{"compound": "hexagonal Hf8In4N5 (hafnium indium nitride)", "space_group": "P-6m2", "method": "r2SCAN", "magnetic moment [μB per formula unit]": 0.00}
{"compound": "monoclinic CoSr2I6 (cobalt strontium iodide)", "space_group": "C2/m", "method": "LDA", "remark": "another spin order may be lower", "magnetic moment [μB per formula unit]": 3.00}
{"compound": "tetragonal Sr4Ta3O10 (strontium tantalum oxide)", "space_group": "I4/mmm", "method": "r2SCAN", "magnetic moment [μB per formula unit]": 0.00}
{"compound": "LiRh2Si", "space_group": "Fm-3m", "method": "r2SCAN", "magnetic moment [μB per formula unit]": 0.00}
{"compound": "orthorhombic OsTe2 (osmium telluride)", "space_group": "Pnnm", "method": "r²SCAN+rVV10", "magnetic moment [μB per formula unit]": 0.00}
{"compound": "FeMo(SO4)3", "space_group": "R-3", "method": "HSE06", "magnetic moment [μB per formula unit]": 2.00}
{"compound": "cubic Fe5Co8Ge3 (iron cobalt germanide)", "space_group": "Pm-3m", "method": "r2SCAN", "magnetic moment [μB per formula unit]": 27.90}
{"compound": "rhombohedral In2SeS", "space_group": "R3m", "method": "r²SCAN+rVV10", "magnetic moment [μB per formula unit]": 0.00}
{"compound": "tetragonal Zn4TeSe3", "space_group": "I-42m", "method": "r²SCAN+rVV10", "magnetic moment [μB per formula unit]": 0.00}
{"compound": "trigonal LiTi3O6 (lithium titanium oxide)", "space_group": "P-3m1", "method": "LDA", "remark": "another spin order may be lower", "magnetic moment [μB per formula unit]": 0.97}
{"compound": "orthorhombic LiFe2Mo3N6 (lithium iron molybdenum nitride)", "space_group": "Cmcm", "method": "PBEsol", "magnetic moment [μB per formula unit]": 0.00}
{"compound": "B2 FeRh", "method": "PBE", "magnetic moment [μB per formula unit]": 4.23}
{"compound": "rhombohedral Sc2Ta2C3 (scandium tantalum carbide)", "space_group": "R-3m", "method": "r2SCAN", "magnetic moment [μB per formula unit]": 0.00}
{"compound": "rhombohedral Ba3CaRuO6 (barium calcium ruthenium oxide)", "space_group": "R-3c", "method": "r2SCAN", "magnetic moment [μB per formula unit]": 0.00}
{"compound": "orthorhombic GaTiSbO6", "space_group": "P2_12_12", "method": "r²SCAN+rVV10", "magnetic moment [μB per formula unit]": 0.00}
{"compound": "monoclinic ZrMoS4 (zirconium molybdenum sulfide)", "space_group": "P2/m", "method": "rVV10", "remark": "another spin order may be lower", "magnetic moment [μB per formula unit]": 0.73}